DFT results

Q: What does DFT-LDA give for NbW₃Co₈ (space group P-4m2, No. 115)?
A: The density of states within about 0.4 eV of the Fermi energy is 1.699 states/eV per atom and the maximum local spin moment is 0.005 μ_B.

Q: What does HSE06 hybrid DFT give for Fe₃B (space group I-42m, No. 121) ((001)-plane biaxial strain: -3%)?
A: The density of states within about 0.4 eV of the Fermi energy is 0.289 states/eV per atom, the spin polarisation near the Fermi level is -22.26 % and the maximum local spin moment is 2.780 μ_B.

Task: estimate the HSE06 hybrid DFT result for ZrNbAl6 (space group Amm2) (on the lattice of ZrNbZn6).
Answer: density of states within about 0.4 eV of the Fermi energy 0.414 states/eV per atom

Q: What does r2SCAN meta-GGA give for a neutral La vacancy in LaRhGa (space group P6₃/mmc, No. 194) (supercell of 24 atoms) (remark: doubtful: the average over energy may be far from the value at the Fermi level itself, and can even change the other way)?
A: The density of states within about 0.4 eV of the Fermi energy is 0.663 states/eV per atom.

Task: estimate the r2SCAN meta-GGA result for N substituting for C (site 5 of 7) in Hf2Ta2V3C7 (space group R3m) (4.76% N).
Answer: density of states within about 0.4 eV of the Fermi energy 0.333 states/eV per atom

Task: estimate the AM05 result for an Ir atom occupying a Co lattice site (next to 9 Co and 3 Cu) in Co₃Ni₃Cu₄ (space group P3m1, No. 156) (16.7% Ir substitution).
Answer: density of states within about 0.4 eV of the Fermi energy 0.907 states/eV per atom, spin polarisation near the Fermi level -40.65 %, net μ_spin per cell 11.43 μ_B and maximum local spin moment 1.739 μ_B

Q: What does DFT-LDA give for a neutral Pt vacancy (site 1 of 3) in TaPt₃S₄Se₄ (space group P3m1, No. 156) (supercell of 36 atoms)?
A: The density of states within about 0.4 eV of the Fermi energy is 0.441 states/eV per atom.

Q: What does PBEsol+SOC give for La₃V₂N₆ (space group I4/mmm, No. 139)?
A: The density of states within about 0.4 eV of the Fermi energy is 0.243 states/eV per atom.

Q: What does SG4 give for a Ni atom occupying an Au lattice site in Ba₂Au (space group I4₁/amd, No. 141) (on 1 of 8 sublattice sites)?
A: The density of states within about 0.4 eV of the Fermi energy is 0.830 states/eV per atom.

Q: What does LAK give for neutral Al on the Co site (6-fold site) in Co₂Al₅ (space group P6₃/mmc, No. 194) (supercell of 28 atoms)?
A: The density of states within about 0.4 eV of the Fermi energy is 0.301 states/eV per atom.

Task: estimate the r²SCAN+SOC result for neutral Ti on the Nb site (next to 4 Cu, 8 Nb and 2 Ti) in TiNb₂Cu (space group P4mm, No. 99) (supercell of 32 atoms).
Answer: density of states within about 0.4 eV of the Fermi energy 1.003 states/eV per atom

Q: What does DFT-LDA give for RhCo₂Ni₃Al₆ (space group Amm2, No. 38)?
A: The density of states within about 0.4 eV of the Fermi energy is 0.503 states/eV per atom.

Task: estimate the rev-vdW-DF2 result for Si₅Ge₆C (space group Pm, No. 6) (at a pressure of 6 GPa).
Answer: density of states within about 0.4 eV of the Fermi energy 0.075 states/eV per atom

Q: What does r2SCAN meta-GGA give for Nb₈CuNi₃Ga₁₂ (space group R-3m, No. 166) (fixed Nb₈CuNi₃Al₁₂ cell)?
A: The density of states within about 0.4 eV of the Fermi energy is 0.441 states/eV per atom.

Q: What does DFT (PBEsol) give for Ce2Co2Si3Ge3 (space group C2)?
A: The density of states within about 0.4 eV of the Fermi energy is 1.694 states/eV per atom, the Hill shear modulus is 66.77 GPa, the VRH Young's modulus is 169.8 GPa, the Γ-point frequency of the computational cell's topmost phonon branch is 426.5 1/cm, the enthalpy of mixing ΔH_mix from the I4mm end members CeCoGe₃ and CeCoSi₃ is 4.899 meV atom⁻¹ and the Poisson's ratio (Hill) is 0.272.

Q: What does r2SCAN meta-GGA give for the neutral O interstitial in Y₃ZnAl₂ (space group P4/mmm, No. 123) (supercell of 24 atoms)?
A: The density of states within about 0.4 eV of the Fermi energy is 0.468 states/eV per atom.

Task: estimate the r²SCAN+SOC result for Ta₃Mo₃C₄N₂ (space group P2, No. 3).
Answer: density of states within about 0.4 eV of the Fermi energy 0.329 states/eV per atom and enthalpy of mixing ΔH_mix from the Pmm2 end members TaMoN₂ and TaMoC₂ -117.8 meV atom⁻¹

Task: estimate the DFT (PBEsol) result for an Al atom occupying a Si lattice site (5-fold site) in Mg₅Si₃ (space group Fmmm, No. 69) (on 1 of 12 sublattice sites).
Answer: density of states within about 0.4 eV of the Fermi energy 0.368 states/eV per atom

Q: What does M06-SX give for TaO (space group Fm-3m, No. 225)?
A: The density of states within about 0.4 eV of the Fermi energy is 0.466 states/eV per atom.

Task: estimate the DFT (PBEsol) result for Fe₅BrO₈ (space group Pm, No. 6) (small pair separation).
Answer: density of states within about 0.4 eV of the Fermi energy 0.707 states/eV per atom, spin polarisation near the Fermi level -72.66 %, net μ_spin per cell 29.98 μ_B and maximum local spin moment 3.581 μ_B

Q: What does HSE06 hybrid DFT give for a neutral C vacancy in Hf₆CN₅ (space group R-3, No. 148) (supercell of 48 atoms)?
A: The density of states within about 0.4 eV of the Fermi energy is 0.206 states/eV per atom.

Q: What does DFT (PBEsol) give for RuPt (space group P4/mmm)?
A: The density of states within about 0.4 eV of the Fermi energy is 1.313 states/eV per atom, the Hill shear modulus is 168.8 GPa, the VRH Young's modulus is 430.6 GPa, the Γ-point frequency of the computational cell's topmost phonon branch is 210.9 1/cm, the enthalpy of mixing ΔH_mix with respect to pure Fm-3m platinum and Fm-3m ruthenium is 14.96 meV atom⁻¹ and the Poisson's ratio (Hill) is 0.276.

Task: estimate the rVV10 result for SnZr₃STe₇ (space group P3m1, No. 156).
Answer: density of states within about 0.4 eV of the Fermi energy 0.401 states/eV per atom, Hill shear modulus 13.93 GPa, VRH Young's modulus 36.04 GPa, C11 69.78 GPa, C12 21.79 GPa and C13 15.28 GPa

Q: What does DFT (PBEsol) give for a vanadium atom occupying a Mn lattice site in MnFeIr₂Co₂Ga₂ (space group P-4m2, No. 115) (on 1 of 4 sublattice sites)?
A: The density of states within about 0.4 eV of the Fermi energy is 0.541 states/eV per atom, the spin polarisation near the Fermi level is 4.14 %, the net μ_spin per cell is 33.79 μ_B and the maximum local spin moment is 3.235 μ_B.

Q: What does v2-sregTM give for rock-salt TiC (space group Fm-3m)?
A: The density of states within about 0.4 eV of the Fermi energy is 0.153 states/eV per atom.

Q: What does HSE03 give for Zr8NiPtAlGa (space group P4) (2 + 2 superlattice)?
A: The density of states within about 0.4 eV of the Fermi energy is 1.034 states/eV per atom.

Task: estimate the r2SCAN meta-GGA result for Bi substituting for Sn in antiperovskite Yb3SnO (space group Pm-3m) (1 in 8) (remark: doubtful).
Answer: density of states within about 0.4 eV of the Fermi energy 4.973 states/eV per atom

Task: estimate the DFT-LDA result for a Cd atom occupying a Ga lattice site in BaMgGa (space group P4/nmm, No. 129) (on 1 of 8 sublattice sites).
Answer: density of states within about 0.4 eV of the Fermi energy 0.713 states/eV per atom

Q: What does r2SCAN meta-GGA give for Au₃Ag (space group Fmmm, No. 69)?
A: The density of states within about 0.4 eV of the Fermi energy is 0.272 states/eV per atom.

Q: What does DFT (PBEsol) give for LaScZn4 (space group F-43m)?
A: The density of states within about 0.4 eV of the Fermi energy is 0.706 states/eV per atom.

Q: What does HISS give for Ba₃BiO (space group Pm-3m, No. 221) (remark: doubtful)?
A: The density of states within about 0.4 eV of the Fermi energy is 0.541 states/eV per atom.

Q: What does r2SCAN meta-GGA give for Sn7Ge3PbSi (space group P3m1) (at 1.5 GPa)?
A: The density of states within about 0.4 eV of the Fermi energy is 0.066 states/eV per atom.